PBE+D3(BJ) predicts that 3R-NbS2 has a unit cell volume (hexagonal axes) of 166.2 Å³ and a number of atoms in the cell of 9.
PBEsol gives half-Heusler NbFeSb a unit cell volume (Z = 4) of 204.1 Å³.
revPBE+D3 predicts that 3C-SiC (space group F-43m) has a unit cell volume of 84.03 Å³, a number of atoms in the cell of 8 and a volume per atom of 10.50 Å³.
r²SCAN predicts that Au1 Cs3 Sn4 (space group Pmmn, orthorhombic) has a unit cell volume of 702.1 Å³, a number of atoms in the cell of 16 and a volume per atom of 43.88 Å³.
PBEsol gives Hf1 Re1 Se4 (space group Cmmm, orthorhombic) a unit cell volume of 274.6 Å³ and a number of atoms in the cell of 12.
vdW-DF-cx gives ScInO2 (space group P63/mmc) a unit cell volume of 111.3 Å³ and a number of atoms in the cell of 8.
MS-PBEl gives As1 F4 Fr2 H2 K1 (space group I4/mmm, tetragonal) a unit cell volume (20 atoms) of 431.2 Å³ and a volume per atom of 21.56 Å³.
SevenNet-l3i5 (machine-learned potential) gives Mg2 O6 Ti1 Zr1 (space group P4/mcc, tetragonal) a unit cell volume of 236.4 Å³, a number of atoms in the cell of 20 and a volume per atom of 11.82 Å³.
PBE gives Ca1 F2 I2 Mn1 (space group R-3m, rhombohedral) a unit cell volume (hexagonal axes) of 614.6 Å³ and a number of atoms in the cell of 18.
SevenNet-0 (machine-learned potential) predicts that Ce1 Co1 Sb2 (space group P4/nmm, tetragonal) has a unit cell volume of 182.8 Å³ and a number of formula units Z of 2.
MS-B86bl predicts that C4 Hf2 Ta1 V3 (space group C2, monoclinic) has a unit cell volume (Z = 2) of 249.9 Å³.
TPSS predicts that Mg1 Se1 (space group P6_3mc, hexagonal) has a unit cell volume (12 atoms) of 321.2 Å³.
optB88-vdW gives Al4SbN3 (space group Cm) a unit cell volume (16 atoms) of 245.3 Å³.
r²SCAN gives Th2Pd2Sb (space group P4/mbm) a unit cell volume of 239.7 Å³, a number of formula units Z of 2 and a volume per atom of 23.97 Å³.
PBE+D3(BJ)+U gives Cd1 Se2 Zn1 (space group P3m1, trigonal) a unit cell volume of 101.4 Å³ and a number of formula units Z of 1.
SevenNet-l3i5 (machine-learned potential) predicts that N4 Nb1 W1 Zr2 (space group C2/m, monoclinic) has a unit cell volume of 184.7 Å³ and a number of formula units Z of 2.
r²SCAN gives WP2 (space group C2/m) a unit cell volume of 176.4 Å³ and a number of formula units Z of 4.
HSE06 gives Be1 Mg1 Se2 (space group I-42d, tetragonal) a unit cell volume of 341.3 Å³, a number of atoms in the cell of 16 and a volume per atom of 21.33 Å³.
rev-vdW-DF2 predicts that Al2 C4 Ti3 W3 (space group P-3m1, trigonal) has a unit cell volume (Z = 1) of 147.5 Å³.
HSE06 gives GeB39As37Te (space group P3) a unit cell volume (78 atoms) of 1069 Å³ and a volume per atom of 13.70 Å³.
r²SCAN gives HfNiSi3 (space group P2/m) a unit cell volume of 146.9 Å³ and a number of formula units Z of 2.
PBE+D3 gives As2 O5 (space group Fdd2, orthorhombic) a unit cell volume (56 atoms) of 849.3 Å³ and a volume per atom of 15.17 Å³.
r²SCAN predicts that Au2 In1 Sn1 (space group R3m, rhombohedral) has a unit cell volume (hexagonal axes) of 277.3 Å³ and a number of atoms in the cell of 12.
r²SCAN predicts that CePd2GaSi (space group P4/nmm) has a unit cell volume of 184.4 Å³, a number of atoms in the cell of 10 and a volume per atom of 18.44 Å³.
PBEsol gives Ga1 O4 Sc1 Zn1 (space group R3m, rhombohedral) a unit cell volume (hexagonal axes) of 235.7 Å³, a number of atoms in the cell of 21 and a volume per atom of 11.22 Å³.
PBE gives Ge1 Ni1 Ru1 Si1 (space group Pm, monoclinic) a unit cell volume (8 atoms) of 110.2 Å³ and a volume per atom of 13.78 Å³.
PBEsol predicts that CdAsP (space group I212121) has a unit cell volume (12 atoms) of 276.5 Å³ and a volume per atom of 23.04 Å³.
PBEsol predicts that Ga1 Gd1 O3 (space group R3c, rhombohedral) has a unit cell volume (hexagonal axes) of 337.5 Å³ and a number of formula units Z of 6.
PET-OMAD-S (machine-learned potential) predicts that Pd3 Sb2 Sn3 (space group R-3m, rhombohedral) has a unit cell volume (hexagonal axes, Z = 3) of 507.1 Å³.
r2SCAN+rVV10 gives W2Au3P5 (space group R-3m) a unit cell volume (hexagonal axes, Z = 3) of 509.4 Å³ and a volume per atom of 16.98 Å³.
HSE06 predicts that ilmenite-type CaSnO3 has a unit cell volume (hexagonal axes) of 402.4 Å³, a number of atoms in the cell of 30 and a volume per atom of 13.41 Å³.
r²SCAN gives Cu1 Lu1 Si1 (space group P6_3mc, hexagonal) a unit cell volume of 102.6 Å³, a number of formula units Z of 2 and a volume per atom of 17.10 Å³.